Simulation summary

Crystal & Space group & Case & Method & Remark & Result & expt. \\
\hline
La₂Mg₄NiIr & Amm2 & - & r²SCAN & - & resistivity times mean free path along worst axis 37.1 ×10⁻¹⁶ Ω m² & - \\
Ba₂HfTiN₄ & P4mm & - & r²SCAN & - & largest longitudinal e 0.87 C/m²; largest longitudinal d 11.8 pC/N; largest shear d 12.8 pC/N; size of hydrostatic d 2.2 pC/N; largest longitudinal g 57.6 mV m/N; largest thickness coupling k2 2.9 % & - \\
HfPdZn₄ & P6/mmm & - & r²SCAN & - & interband ε2 (3 eV) 13; interband ε2 (5 eV) 8.0 & - \\
Cu₂ZrTeSe₂ & C2/m & - & r²SCAN & - & shear modulus 21.0 GPa; Young's modulus 54.1 GPa; Poisson ratio 0.29; density 5.93 g/cm³; hydrostatic bulk modulus 38.6 GPa; universal anisotropy index 0.71 & - \\
Pd4Ni & R-3m & spins alternating (0001) planes & PBEsol & - & net moment 0.00 μB/atom & - \\
Rb₂KPuO₅ & Immm & - & r²SCAN & - & sizes of spin moments (with spin-orbit coupling, Pu) 1.02 μB & - \\
Mg₄In₄Ga & I4/mmm & - & r²SCAN & metallic, and in good metals electrons carry most of the heat & bulk over shear modulus 3.38; longitudinal sound speed 3.57 km/s; transverse sound speed 1.65 km/s; mean sound speed 1.85 km/s; Debye temperature 195 K; minimum lattice thermal conductivity 0.48 W/(m K) & - \\
rock-salt ZrC & Fm-3m & -1% uniaxial strain along [111] & HSE06 & - & density of states within about 0.2 eV of the Fermi level 0.105 states/eV per atom; energy relative to the unstrained cell 1.728 meV/atom; uniaxial stress, positive in tension -4.266 GPa & - \\
YbCoB₅O₁₀ & P2₁/c & - & HSE06 & - & sizes of the largest moments within atomic spheres (Co) 2.62 μB; sizes of the largest moments within atomic spheres (Yb) 0.99 μB & - \\
2H-tungsten disulfide & - & pressurized to 4.5 GPa & r²SCAN+D3(BJ) & - & lattice constant a 3.135 Å; lattice constant c 11.83 Å; density 8.178 g/cm³; mean distance to the nearest neighbour 2.392 Å; shortest distance from S to its first shell of neighbours 2.392 Å; longest distance from S to its first shell of neighbours 2.392 Å & WS2 (C7, P63/mmc) at ambient pressure: a = 3.15, c = 12.3 Å; WS2 (hexagonal, P63/mmc) at ambient pressure: density 7.5 g/cm³ (298 K) \\
Ca₂ZnTe₃ & Immm & - & r²SCAN & - & hole mass (harmonic mean over directions) 0.318 m_e & - \\
Ca5Si2N6 & C2/c & electrons & r²SCAN + spin-orbit coupling & - & Seebeck coefficient at 300 K (doping 1e+18 per cm³) -406 μV/K; Seebeck coefficient at 300 K (doping 1e+19 per cm³) -216 μV/K; Seebeck coefficient at 300 K (doping 1e+20 per cm³) -91 μV/K; Seebeck coefficient at 300 K (doping 1e+21 per cm³) -42 μV/K & - \\